First-principles data

| compound | symmetry | method | energy separation between the two highest valence bands [eV] |
|---|---|---|---|
| Cs2Ca3Cl8 | C2/m | r2SCAN+rVV10 | 0.00 |
| monoclinic In2CaF8 | #12 | DFT-r2SCAN | 0.00 |
| monoclinic LaVO2(IO3)4·H2O | #4 | DFT-r2SCAN | 0.00 |
| rhombohedral ThSrN2 | #166 | DFT-r2SCAN | 0.02 |
| hexagonal Nb7Li3O19 | #176 | DFT-r2SCAN | 0.00 |
| monoclinic K5BrCl4 | #12 | r2SCAN+rVV10 | 0.09 |
| monoclinic KFr5H6 | #12 | r2SCAN+rVV10 | 0.26 |
| tetragonal InMg2Rb2Br7 | #139 | r2SCAN+rVV10 | 0.13 |